Simulation summary

Q: What does r2SCAN meta-GGA give for CsRbBeF4 (space group P21/m, no. 11)?
A: The convex hull distance ΔE_hull is 20 meV per atom, the atomization energy per atom is 4.54 eV/atom and the calculated density is 3.82 g cm⁻³.

Q: What does G0W0 with the Bethe-Salpeter equation (from r²SCAN) give for BaAl4S7 (space group Pmn21, no. 31) (remark: estimated for the indirect exciton, with the direct one at 4.85 eV)?
A: The theoretical G0W0+BSE optical gap is 4.66 eV.

Task: estimate the r2SCAN meta-GGA result for HfRhAu (space group I4mm).
Answer: average QTAIM charge of Hf 1.80 e, average QTAIM charge of Rh -0.87 e and average QTAIM charge of Au -0.93 e

Q: What does r²SCAN+rVV10 give for a hexagonal BN(0001)/Cu2O(110) junction?
A: The W_sep is 0.654 J/m², the shortest distance across the interface is 2.05 Å and the interface dipole is -1.23 eV.

Task: estimate the r²SCAN+rVV10 result for Co2PdTe6 (space group P-31m, no. 162).
Answer: dNN(Co–Te) 2.55 Å and dNN(Pd–Te) 2.69 Å

Task: estimate the r2SCAN meta-GGA result for Ag2Au3Zn2 (space group C2/m, no. 12).
Answer: plasma energy 7.79 eV, RMS Fermi velocity 12.7 ×10⁵ m/s, ρλ 10.5 ×10⁻¹⁶ Ω m², ħω_p,min 7.15 eV, plasma frequency along the direction where it is highest 8.60 eV and resistivity × MFP along the best axis 8.71 ×10⁻¹⁶ Ω m²

Q: What does r2SCAN meta-GGA give for La3N2Se (space group P-3m1, no. 164)?
A: The interband contribution to ε2 at 3 eV is 4.5 and the interband contribution to ε2 at 5 eV is 7.4.

Task: estimate the r2SCAN meta-GGA result for Ag4Au4In (space group I4/mmm, no. 139).
Answer: ΔHf -0.10 eV/atom

Q: What does r²SCAN+rVV10 give for La2Rh (space group P-3m1, no. 164)?
A: The E_exf is 55.0 meV Å⁻², the exfoliation energy per atom is 274 meV per atom, the exfoliation energy from a more stable stacking is 60.8 meV Å⁻², the monolayer density of states at the Fermi level is 0.86 per eV per atom and the work function of the layer is 2.75 eV.

Task: estimate the r²SCAN+rVV10 result for C11H9ClO4 (space group P21, no. 4).
Answer: effective hole mass parallel to a 2.5 m_e and effective hole mass parallel to b 31 m_e

Task: estimate the HSE06 hybrid DFT result for RbMgZnBO3Br2 (space group R3, no. 146) (remark: without LO-TO splitting).
Answer: ω_max(Γ) 1277 1/cm

Task: estimate the PET-OMAD-S (machine-learned potential) result for HgZn4Te5 (space group Imm2, no. 44).
Answer: lowest zone-center optical phonon frequency (negative if imaginary) 24.39 1/cm, isotropic average of the lattice thermal conductivity tensor at 300 K 2.559 W/m·K and isotropic average of the lattice thermal conductivity tensor at 300 K in the absence of isotopic disorder 2.594 W/m·K

Q: What does r2SCAN meta-GGA give for Rh3Au2In8 (space group Cmmm, no. 65)?
A: The dNN(Rh–In) is 2.73 Å and the dNN(Au–In) is 2.79 Å.

Q: What does HSE06+D3 give for (S12)(CO2) (space group C2/m, no. 12)?
A: The net magnetization is 0.00 μB/atom.

Q: What does r2SCAN meta-GGA give for Mg2Rh3Ga (space group P4/mmm)?
A: The shear elastic modulus is 80.7 GPa, the Young's modulus E is 205 GPa, the lateral contraction ratio ν is 0.27, the calculated density is 8.28 g cm⁻³, the B is 150 GPa and the elastic anisotropy index Aᵁ is 0.08.

Q: What does r²SCAN with HSE06 band edges give for Cr incorporated on the Mg sublattice in Cu2MgSiSe4 (space group Pmn21, no. 31) (in the growth regime where the defect forms most readily) (remark: further charges may be stable)?
A: The charge-state 0 formation energy (EF at the VB maximum) is 0.92 eV and the charge-state -1 formation energy (EF at the VB maximum) is 2.29 eV.

Task: estimate the r²SCAN+U+rVV10 shifted to the HSE06 gap result for Tl2VCl3F (space group Immm, no. 71).
Answer: RI (long-wavelength limit) 2.02, high-frequency dielectric constant ε∞ 4.07, index of refraction at 589 nm 2.09, birefringence in the long-wavelength limit 0.040, birefringence (λ = 589 nm) 0.040 and direct absorption onset at α = 1 μm⁻¹ 3.29 eV

Task: estimate the r²SCAN and r²SCAN+rVV10 result for Cs3BiO3 (space group P213, no. 198) (remark: signs depend on the cell's orientation).
Answer: optical-phonon contribution to the Pockels tensor element r41 -0.30 pm/V

Task: estimate the r2SCAN meta-GGA result for HfTi2Ni4Sb4 (space group I-42m) (at 600 K).
Answer: phonon frequency at 50% of cumulative κ_lat (grain size 100 nm) 64 1/cm and phonon frequency at 90% of cumulative κ_lat (grain size 100 nm) 140 1/cm

Q: What does r2SCAN meta-GGA give for L21 TmPd2In?
A: The interband contribution to ε2 at 0.5 eV is 57, the interband contribution to ε2 at 0.75 eV is 31, the interband contribution to ε2 at 1 eV is 33, the interband contribution to ε2 at 1.25 eV is 22, the interband contribution to ε2 at 1.5 eV is 10 and the interband contribution to ε2 at 2 eV is 4.5.

Q: What does r²SCAN+rVV10 give for NdTmH2Br4 (space group P-6m2, no. 187)?
A: The dNN(Nd–H) is 2.23 Å, the dNN(Tm–H) is 2.23 Å, the dNN(Tm–Br) is 2.90 Å and the dNN(Nd–Br) is 2.99 Å.

Task: estimate the r²SCAN+SOC result for hole carriers in Zn4InAs3 (space group R-3m, no. 166) (remark: The undoped crystal's own electrons and holes change the coefficient by 10 μV/K or more up to 10²¹ per cm³ at 300 K, up to 10²¹ at 600 K and up to 10²¹ at 900 K, and the second set's often at heavier doping and lower temperature too. Those values, of which some even have their sign reversed, hang on the overlap, and on giving electrons and holes the same relaxation time. r2SCAN can close a real gap. HSE06 gives these bands no gap).
Answer: S at carrier concentration 1e+18 cm⁻³ and T = 300 K -6 μV/K, S at carrier concentration 1e+19 cm⁻³ and T = 300 K -6 μV/K and S at carrier concentration 1e+20 cm⁻³ and T = 300 K -5 μV/K

Task: estimate the r²SCAN+rVV10 result for a Cr3C(010)/AcCl3(10-10) junction (remark: this method failed a lab check: work of separation).
Answer: W_sep 1.06 J/m²

Q: What does r2SCAN meta-GGA give for Hf2FeRh (space group P4/mmm)?
A: The mean Bader atomic volume of hafnium is 13.8 Å³, the mean Bader atomic volume of iron is 17.1 Å³ and the mean Bader atomic volume of rhodium is 21.5 Å³.

Q: What does r²SCAN shifted to the HSE06 gap give for Mg2GeS4 (space group Pnma, no. 62)?
A: The refractive index at 589 nm for light polarized along a is 2.28, the b-axis refractive index at 589 nm is 2.27 and the nc(589 nm) is 2.40.

Task: estimate the HSE06 hybrid DFT result for B incorporated on the Si sublattice paired with the N vacancy in Si2N2O (space group Cmc21, no. 36) (remark: B_Si–v_N(+2) can rearrange into a lower defect; B_Si–v_N can rearrange into a lower defect).
Answer: spin magnetic moment in the +2 charge state 0 μ_B

Task: estimate the r²SCAN+rVV10 result for Sr7Sb3O2 (space group I4/mmm, no. 139).
Answer: Fermi-level density of states g(EF) in the presence of SOC 0.29 per eV per atom

Task: estimate the BLYP result for BaNa2La (space group P4/mmm).
Answer: ΔHf 0.15 eV/atom

Task: estimate the PET-OMAD-S (machine-learned potential) result for Hf2Ge (space group I4/mcm) (+3% shear strain between [001] and [110]) (remark: without LO-TO splitting).
Answer: ω_max(Γ) 230 1/cm

Task: estimate the r2SCAN meta-GGA result for Ca2Pb (space group Pnma, no. 62).
Answer: incompressibility 31 GPa

Task: estimate the r²SCAN shifted to the HSE06 gap result for Ba2ZnO2F2 (space group I4/mmm, no. 139).
Answer: direct absorption onset at α = 1 μm⁻¹ 4.95 eV, theoretical absorption threshold measured from the band-gap energy 1.97 eV, direct absorption onset at α = 10 μm⁻¹ 6.36 eV, absorption coefficient at 589 nm from direct transitions 0.00 per μm and photovoltaic efficiency limit of a 0.5 μm film from direct optical transitions 0.0 %

Task: estimate the rVV10 result for HfZr3Se6Te2 (space group P3m1, no. 156) (ε_biax = -0.75% in the (0001) plane).
Answer: lowest zone-center optical phonon frequency (negative if imaginary) 16.03 1/cm